r2SCAN meta-GGA predicts that Al3Na4Si3O12Cl (P-43n, cubic) has a maximum TSM electromechanical coupling k² of 3.8 %, a largest thin-film piezoelectric coefficient e31,f of 0.24 C/m2 and a maximum piezoelectric energy-harvesting figure of merit (FOM) of 1.4 GPa.
PET-OMat-S (machine-learned potential) predicts that Y4GaN5 (yttrium gallium nitride) (C2/m, monoclinic) has a cell volume per atom of 13.9 Å^3/atom.
r2SCAN meta-GGA predicts that ScTaIr2 intermetallic (P4/mmm, tetragonal) has a density of states at the Fermi level with spin-orbit coupling of 0.68 per eV per atom and an atomization energy per atom with SOC of 6.88 eV atom⁻¹.
r²SCAN+rVV10 gives Bi4GeTe7 (P-3m1, trigonal) a zz component of the Ge electric-field-gradient tensor in its principal axis system of 0.45 ×10²¹ V/m², a germanium electric field gradient (EFG) asymmetry parameter of 0.00, a magnitude of CQ(Ge) of 2.15 MHz and a highest NQR transition frequency for Ge of 0.358 MHz.
HSE06 hybrid DFT predicts that the (10-10) surface plane of Hf3Au2CuAl3 intermetallic (P-62m, hexagonal) (11.6 Å thick film) has an electron work function of 4.06 eV.
DFT (PBEsol) gives Mg2YSi2 (magnesium yttrium silicide) (P4/mmm, tetragonal) (remark: without LO-TO splitting) a top zone-centre optical mode of 482 cm-1.
r2SCAN meta-GGA gives TlPbO5As (C2/c, monoclinic) an average electron effective mass of 1.80 mₑ.
HSE06 hybrid DFT predicts that InVSe2 (indium vanadium selenide) (Cm, monoclinic) has a theoretical smallest direct gap of 0.55 eV.